Computed values

We ran rigid-ion Morse (force field) on LiAlSn2O6 (Pmm2) and found that its conventional cell volume is 119.5 Å³ and its number of formula units Z is 1.
When CaLaTl$_2$ (Fm-3m) is calculated with PBE, the conventional cell volume is 494.2 Å³ and the number of atoms in the cell is 16.
We ran r2SCAN on Ga$_4$LaPt$_3$ (P4/mmm) and found that its conventional cell volume (Z = 1) is 151.4 Å³.
When CrFeMnO$_6$Tc (R3) is calculated with r2SCAN+U, the conventional cell volume (hexagonal axes, 30 atoms) is 314.7 Å³.
When L12 Pt3Ni (Pm-3m) is calculated with MEAM (force field) (remark: not the ground state), the conventional cell volume is 56.32 Å³, the number of atoms in the cell is 4 and the volume per atom is 14.08 Å³.
We ran PBEsol on Al$_2$Bi$_2$Ca (R-3m) and found that its conventional cell volume (hexagonal axes, Z = 3) is 448.1 Å³.
We ran r2SCAN+D3(BJ) on HfSe$_8$TaTiZr (P2/m) and found that its conventional cell volume is 283.7 Å³ and its number of formula units Z is 1.
When CoHfNiSi$_2$ (I-4m2) is calculated with PBE, the conventional cell volume (Z = 2) is 135.2 Å³ and the volume per atom is 13.52 Å³.
When AgAl$_2$Au$_2$Sc (P-3m1) is calculated with r2SCAN, the conventional cell volume is 104.2 Å³ and the number of formula units Z is 1.
When Ge$_3$SiTi$_2$ (P3m1) is calculated with PBEsol, the conventional cell volume is 114.0 Å³, the number of formula units Z is 1 and the volume per atom is 19.01 Å³.
We ran AM05 on SnSi2O6 (C2) and found that its conventional cell volume is 249.7 Å³ and its number of atoms in the cell is 18.
When SiC (Imm2) is calculated with Tersoff (force field), the conventional cell volume is 125.3 Å³ and the number of formula units Z is 6.
When MoSSe (P-3m1) is calculated with PBE+D3(BJ), the conventional cell volume (6 atoms) is 110.9 Å³ and the volume per atom is 18.48 Å³.
When CN$_2$Ta$_3$ (Cm) is calculated with r2SCAN, the conventional cell volume is 131.7 Å³ and the number of formula units Z is 2.
We ran r2SCAN+rVV10 on ClSTi (Pmmn) and found that its conventional cell volume (6 atoms) is 119.2 Å³.
We ran r2SCANh on SSiZr (P4/nmm) and found that its conventional cell volume is 101.9 Å³ and its number of formula units Z is 2.
We ran vdW-DF-cx on Nb4Rh (I4/m) and found that its conventional cell volume (Z = 2) is 168.4 Å³.
When In2Al3N5 (R3m) is calculated with r2SCAN, the conventional cell volume (hexagonal axes) is 371.9 Å³ and the number of formula units Z is 3.
When Bi$_2$LuO$_6$Sc (P3m1) is calculated with vdW-DF2, the conventional cell volume is 150.8 Å³ and the number of formula units Z is 1.
When AsGa$_2$Y$_5$ (I4/mcm) is calculated with r2SCAN, the conventional cell volume is 803.5 Å³ and the number of atoms in the cell is 32.
We ran MACE-MPA-0 (machine-learned potential) on BiFeO2S (P4mm) (remark: not the ground state) and found that its conventional cell volume is 83.93 Å³, its number of atoms in the cell is 5 and its volume per atom is 16.79 Å³.
We ran r2SCAN on BaNaO$_4$P (P3m1) and found that its conventional cell volume is 197.5 Å³, its number of atoms in the cell is 14 and its volume per atom is 14.11 Å³.
When NaO$_7$ScV$_2$ (C2) is calculated with PET-OMat-S+D3(BJ) (machine-learned potential), the conventional cell volume (22 atoms) is 305.1 Å³.
When zinc-blende BeSe is calculated with r2SCAN, the conventional cell volume is 138.0 Å³ and the number of atoms in the cell is 8.